Calculated properties

hcp Hf [P63/mmc]
functional: optB86b-vdW
elastic stiffness constant C33: 204 GPa
elastic stiffness constant C44: 51.3 GPa
elastic stiffness constant C66: 57.0 GPa
expt.: C33 = 196.9 GPa (single crystal, 298 K), C44 = 55.7 GPa, C66 = 52 GPa (hcp, single crystal, 298 K, contains 4.1 mass% Zr)